With MS1, we obtain for Lu6SeS12 (R-3, no. 148) (remark: doubtful) an average DOS within approximately ±0.4 eV of the Fermi level of 0.105 states/eV per atom.

Calculations on the neutral Ir self-interstitial in Ir3Ti2Ca (P4/mmm, no. 123) (54 atoms per supercell) with rMS-RPBEl (remark: doubtful) yield an average DOS within approximately ±0.4 eV of the Fermi level of 0.530 states/eV per atom.

Calculations on Ta2Ni4Al3Ga3 (I4/mmm) with r2SCAN+rVV10 yield an average DOS within approximately ±0.4 eV of the Fermi level of 0.399 states/eV per atom.

With HSE, we obtain for Au6Ge5 (C2/m, no. 12) an average DOS within approximately ±0.4 eV of the Fermi level of 0.290 states/eV per atom.

With GGA-PBEsol, we obtain for Hf5Ge3 (P63/mcm) (at 16 GPa) an average DOS within approximately ±0.4 eV of the Fermi level of 0.439 states/eV per atom.

Calculations on AlMg2Hg3Y3La3 (Imm2, no. 44) with rVV10 yield an average DOS within approximately ±0.4 eV of the Fermi level of 0.962 states/eV per atom.

Calculations on melanothallite (Cu2OCl2) with GGA-PBEsol yield an average DOS within approximately ±0.4 eV of the Fermi level of 0.681 states/eV per atom.

With r²SCAN, we obtain for Fe substituting for Ag in PtAg3 (Pm-3m) (16.7% Fe) an average DOS within approximately ±0.4 eV of the Fermi level of 0.402 states/eV per atom, a degree of spin polarisation around EF of -40.34 %, a net spin magnetization integrated over the cell of 3.628 Bohr magnetons and a largest local magnetic moment (spin contribution) of 3.370 Bohr magnetons.